DFT results

formula, symmetry, method, result
GaAl5PAs5, P3m1, SevenNet-l3i5 (machine-learned potential), volume of the unit cell 276.7 Å³; number of atoms in the cell 12
Hg4Zn4Se7Te, P3m1, BLYP, cell volume V 461.7 Å³; number of formula units Z 1; volume per atom 28.86 Å³
CaIn2, P63/mmc, optB86b-vdW, unit cell volume 159.6 Å³; number of formula units Z 2
barium dicarbide, P6/mmm, PET-MAD-S 1.6 (machine-learned potential), cell volume (3 atoms) 37.14 Å³
BaAgCuPb2, P4/nmm, HSE12, conventional cell volume 270.5 Å³; number of formula units Z 2; volume per atom 27.05 Å³
LuTaN2, P63/mmc, DFT-HSE06, unit cell volume (Z = 2) 92.20 Å³
HfTi3V6Mo4, Cm, DFT-PBEsol, cell volume 412.9 Å³; number of formula units Z 2; volume per atom 14.75 Å³
KLa2Pt3As3, P3m1, DFT-r2SCAN, volume of the conventional unit cell 215.2 Å³; number of formula units Z 1
L12 Pt3Sn, Pm-3m, DFT-PBEsol, volume of the conventional unit cell 64.31 Å³; number of atoms in the cell 4
RaPdO3, P63mc, r2SCAN+D3(BJ), volume of the unit cell 155.6 Å³; number of atoms in the cell 10
Zn2AlGa3O8, R-3m, MACE-MPA-0 (machine-learned potential), "unit-cell volume (hexagonal axes, 42 atoms) 443.3 Å³"
Cd3Mg2Te5, R3m, WC, cell volume V (hexagonal axes) 1027 Å³; number of formula units Z 3